PdCs₂Sb₂ [Cmcm, #63], conduction electrons by HSE06 with spin–orbit coupling -> Seebeck coefficient at 900 K (doping 1e+18 per cm³) -679 μV/K, Seebeck coefficient at 900 K (doping 1e+19 per cm³) -523 μV/K, Seebeck coefficient at 900 K (doping 1e+20 per cm³) -326 μV/K, Seebeck coefficient at 900 K (doping 1e+21 per cm³) -139 μV/K
Mg₂BaSi₂O₇ [C2/c, #15], valence-band holes by HSE06 with spin–orbit coupling (remark: The holes are so heavy that they may hop rather than move in bands, which the calculation assumes) -> Seebeck coefficient at 900 K (doping 1e+18 per cm³) 836 μV/K, Seebeck coefficient at 900 K (doping 1e+19 per cm³) 638 μV/K, Seebeck coefficient at 900 K (doping 1e+20 per cm³) 439 μV/K, Seebeck coefficient at 900 K (doping 1e+21 per cm³) 243 μV/K
AgMgVO4 [Pnma], holes by HSE06 with spin–orbit coupling -> Seebeck coefficient at 900 K (doping 1e+18 per cm³) 854 μV/K, Seebeck coefficient at 900 K (doping 1e+19 per cm³) 656 μV/K, Seebeck coefficient at 900 K (doping 1e+20 per cm³) 457 μV/K, Seebeck coefficient at 900 K (doping 1e+21 per cm³) 259 μV/K
NdAgPb [P63mc], electrons by HSE06 -> Seebeck coefficient at 900 K (doping 1e+18 per cm³) -29 μV/K, Seebeck coefficient at 900 K (doping 1e+19 per cm³) -29 μV/K, Seebeck coefficient at 900 K (doping 1e+20 per cm³) -33 μV/K, Seebeck coefficient at 900 K (doping 1e+21 per cm³) -42 μV/K
SnRb₂O₂ [P2₁2₁2₁, #19], conduction electrons by r2SCAN with spin–orbit coupling -> Seebeck coefficient at 900 K (doping 1e+18 per cm³) -728 μV/K, Seebeck coefficient at 900 K (doping 1e+19 per cm³) -530 μV/K, Seebeck coefficient at 900 K (doping 1e+20 per cm³) -333 μV/K, Seebeck coefficient at 900 K (doping 1e+21 per cm³) -142 μV/K
MgBa₂C₆O₆N₆ [R3̄, #148], conduction electrons by HSE06 with spin–orbit coupling -> Seebeck coefficient at 900 K (doping 1e+18 per cm³) -775 μV/K, Seebeck coefficient at 900 K (doping 1e+19 per cm³) -576 μV/K, Seebeck coefficient at 900 K (doping 1e+20 per cm³) -378 μV/K, Seebeck coefficient at 900 K (doping 1e+21 per cm³) -183 μV/K
TiPdSr₂O₆ [I4/m, #87], conduction electrons by r2SCAN with spin–orbit coupling (remark: The undoped crystal's own electrons and holes change the coefficient by 10 μV/K or more up to 10¹⁸ per cm³ at 900 K, and the second set's often at heavier doping and lower temperature too. Those values hang on the gap, and on giving electrons and holes the same relaxation time. r2SCAN usually makes a gap too narrow. HSE06 gives these bands a gap of 2.27 eV) -> Seebeck coefficient at 900 K (doping 1e+18 per cm³) -556 μV/K, Seebeck coefficient at 900 K (doping 1e+19 per cm³) -501 μV/K, Seebeck coefficient at 900 K (doping 1e+20 per cm³) -310 μV/K, Seebeck coefficient at 900 K (doping 1e+21 per cm³) -128 μV/K
NaPrTiO4 [P4/nmm], holes by HSE06 -> Seebeck coefficient at 900 K (doping 1e+18 per cm³) 875 μV/K, Seebeck coefficient at 900 K (doping 1e+19 per cm³) 677 μV/K, Seebeck coefficient at 900 K (doping 1e+20 per cm³) 479 μV/K, Seebeck coefficient at 900 K (doping 1e+21 per cm³) 282 μV/K